Computed values

| crystal | symmetry | system | theory | result |
|---|---|---|---|---|
| IrRhCu$_6$ | P$\bar{6}$m2 | - | PBEsol | lowest Γ-point phonon frequency excluding acoustic modes (imaginary reported as negative) 67.45 cm-1; ab-plane electron-phonon resistivity at 300 K 18.08 uOhm cm; phonon-limited resistivity along the c axis at 300 K 26.30 uOhm cm; EPC constant λ 0.258; electron mean free path λ (300 K) 6.133 nm |
| BeMnAl2O6 | Pmn21 | - | r2SCAN+U | G 145 GPa; elastic modulus (E) 356 GPa |
| TlPbTe$_2$Cl$_2$ | P4mm | wavelength: 1550, thickness: 10 | r2SCAN, for the best-conducting or the mean polarisation | lowest plasmon energy ħω_p (highest-conductivity or averaged polarization) 2.44 eV |
| AuCrSeS | R3m | - | r2SCAN | m$_h$* along the heaviest direction 0.64 mₑ; energy separation to the next band at the valence band maximum 0.00 eV; smallest splitting between the lowest and next conduction bands near the conduction band minimum 0.58 eV; minimum splitting between the top two valence bands near the VBM 0.00 eV |